PBEsol+DMFT at 600 K with a fixed double counting, paramagnetic predicts that Fe$_{10}$AlB$_3$ in Fm$\bar{3}$m has a DMFT gap in the paramagnetic phase of 0.0 eV, a DMFT mass renormalization of 2.85, a γ per formula unit (DMFT) of 292.5 mJ/(mol K²), a largest instantaneous local magnetic moment along one axis from DMFT of 2.17 μB and a largest long-time local moment (z component, paramagnetic DMFT) of 1.35 μB.

r²SCAN+DMFT at 600 K with a fixed double counting, paramagnetic gives Ti$_3$Fe$_2$Rh$_3$Sn$_3$ in Imm2 (double counting: fixed, bands: r2scan, kelvin: 600) a DMFT gap in the paramagnetic phase of 0.0 eV, a largest long-time local moment (z component, paramagnetic DMFT) of 0.84 μB and a largest instantaneous local magnetic moment along one axis from DMFT of 1.83 μB.

r²SCAN+DMFT at 600 K with a fixed double counting, paramagnetic gives ZrCoSn in P$\bar{6}$2m (double counting: fixed, kelvin: 600) a DMFT gap in the paramagnetic phase of 0.0 eV.

r²SCAN+DMFT at 600 K with a fixed double counting, paramagnetic predicts that VMn$_3$ in Immm (double counting: fixed, bands: r2scan, kelvin: 600) has a DMFT gap in the paramagnetic phase of 0.0 eV, a DMFT local moment m$_{loc}$ on long timescales of 1.82 μB and a largest instantaneous local magnetic moment along one axis from DMFT of 2.67 μB.

r²SCAN+DMFT at 600 K with a fixed double counting, paramagnetic gives LiFe$_6$Ge$_5$ in R$\bar{3}$m a DMFT gap in the paramagnetic phase of 0.0 eV, a largest instantaneous local magnetic moment along one axis from DMFT of 2.13 μB and a largest long-time local moment (z component, paramagnetic DMFT) of 1.35 μB.

r²SCAN+DMFT at 600 K with a fixed double counting, paramagnetic predicts that Co21In2B6 in Fm-3m has a DMFT gap in the paramagnetic phase of 0.0 eV, a largest instantaneous local magnetic moment along one axis from DMFT of 1.58 μB and a largest long-time local moment (z component, paramagnetic DMFT) of 0.53 μB.

PBEsol+DMFT at 600 K with a fixed double counting, paramagnetic gives VNi2Sn2 in P21/c (double counting: fixed, bands: pbesol, kelvin: 600) a DMFT gap in the paramagnetic phase of 0.0 eV, a largest long-time local moment (z component, paramagnetic DMFT) of 2.04 μB and a largest instantaneous local magnetic moment along one axis from DMFT of 2.67 μB.